First-principles data

SmZrF7 (space group P21, #4) was studied in r²SCAN, where its unit cell volume (Z = 2) equals 291.1 Å³. Within rev-vdW-DF2, C (space group Fd-3m, #227) is found to have a unit cell volume (8 atoms) of 45.74 Å³. Within r²SCAN, Nb14S5 (space group Pnma, #62) is found to have a unit cell volume (Z = 4) of 1250 Å³ and a volume per atom of 16.45 Å³. Within LDA, Mg3Zn2O5 (space group I4/mmm, #139) is found to have a unit cell volume of 187.0 Å³ and a number of atoms in the cell of 20. Within GGA-PBEsol, delafossite LaCuO2 (space group R-3m) is found to have a unit cell volume (hexagonal axes, 12 atoms) of 212.3 Å³. CrMo2Si (space group Ama2, #40) was studied in MACE-MPA-0 (machine-learned potential), where its unit cell volume (Z = 4) equals 223.4 Å³. Within r²SCAN, CsPd2As2 (space group Pnma) is found to have a unit cell volume (20 atoms) of 577.8 Å³ and a volume per atom of 28.89 Å³. Within rev-vdW-DF2, MgZn2Sn3O6 (space group P4mm) is found to have a unit cell volume of 208.3 Å³ and a number of atoms in the cell of 12. Ta9Bi (space group Pmmn, #59) was studied in r2SCAN+rVV10, where its unit cell volume (20 atoms) equals 396.8 Å³ and its volume per atom equals 19.84 Å³. Mg4Te2SSe (space group Pmm2, #25) was studied in LAK, where its unit cell volume equals 233.9 Å³ and its number of formula units Z equals 1. Within r²SCAN, rutile CuF2 (space group P42/mnm, #136) is found to have a unit cell volume (Z = 2) of 72.54 Å³. Within PET-OMat-S (machine-learned potential), TiNiGe2 (space group Pmn21, #31) is found to have a unit cell volume of 119.6 Å³, a number of formula units Z of 2 and a volume per atom of 14.95 Å³. CdSr2MnO5 (space group Immm) was studied in vdW-DF2 (remark: not the ground state), where its unit cell volume equals 263.7 Å³ and its number of formula units Z equals 2. Within GGA-PBEsol, HfSi5N8 (space group F-43m, #216) is found to have a unit cell volume of 512.1 Å³ and a number of formula units Z of 4. LiTaO3 (space group R-3c) was studied in CHGNet 0.3.0 (machine-learned potential), where its unit cell volume (hexagonal axes, 30 atoms) equals 330.3 Å³. Within r²SCAN, Cs2PbF6 (space group P-3m1, #164) is found to have a unit cell volume of 178.9 Å³ and a number of formula units Z of 1. Li2HfWS6 (space group R3, #146) was studied in GGA-PBE, where its unit cell volume (hexagonal axes, 30 atoms) equals 589.1 Å³ and its volume per atom equals 19.64 Å³. MgCu4P2 (space group R-3m) was studied in r²SCAN, where its unit cell volume (hexagonal axes) equals 286.4 Å³ and its number of atoms in the cell equals 21. Within MACE-MPA-0 (machine-learned potential), LaAlO3 (space group P21/m, #11) is found to have a unit cell volume (Z = 2) of 143.7 Å³. Within r2SCAN+rVV10, Ag3HfS4 (space group P-43m, #215) is found to have a unit cell volume of 220.8 Å³ and a number of atoms in the cell of 8. Within GGA-PBE, zinc-blende FeN is found to have a unit cell volume (8 atoms) of 75.11 Å³. Within PET-OMAD-S (machine-learned potential), SnSiS4 (space group I-4, #82) is found to have a unit cell volume (12 atoms) of 297.8 Å³ and a volume per atom of 24.81 Å³. Within GGA-PBEsol, InAlP2 (space group P3m1, #156) is found to have a unit cell volume (4 atoms) of 91.20 Å³ and a volume per atom of 22.80 Å³. L12 MgAg3 was studied in r²SCAN, where its unit cell volume equals 69.88 Å³, its number of atoms in the cell equals 4 and its volume per atom equals 17.47 Å³.